Calculated properties

At the r²SCAN+U level, La₂FeInO₆ [P2₁/c] shows an electron mass 4° off the ab-plane normal of 23 m_e, an electron effective mass along b of 26 m_e and an electron effective mass at 4° from the a axis of 28 m_e. According to r²SCAN+rVV10, Ba2N2S [C2/c] has an electron effective mass along b of 0.75 m_e, a m_e* (14° from [101]) of 0.90 m_e and a m_e* (23° from [101̄]) of 1.2 m_e. At the r²SCAN+rVV10 level, Rb₂CaCeSe₄ [P2/m] shows an electron effective mass along b of 12 m_e. According to r²SCAN+rVV10, C₇H₄EuO₅P [Pna2₁] has an electron effective mass along b of 33 m_e and an electron effective mass along the c axis of 42 m_e. According to r²SCAN+rVV10, C₂H₁₃B₁₁KNO [C2/m] has an electron effective mass along b of 3.7 m_e, an electron effective mass at 8° from the a axis of 4.5 m_e and an electron mass 8° off the ab-plane normal of 16 m_e. According to DFT-r2SCAN, Ba₂ZnB₆O₁₂ [P1̄] has an electron mass 3° off the ab-plane normal of 0.60 m_e, an electron effective mass at 14° from the a axis of 0.71 m_e and an electron effective mass at 18° from the normal to the ac plane of 0.73 m_e. At the r²SCAN+rVV10 level, MgSn₂Te₃ [Fddd] shows an electron effective mass along the a axis of 0.17 m_e, an electron effective mass along the c axis of 0.29 m_e and an electron effective mass along b of 0.32 m_e. According to r²SCAN+U, Nd2Co(SO4)2(TeO3)2 [P-1] has an electron effective mass at 3° from the a axis of 6.5 m_e.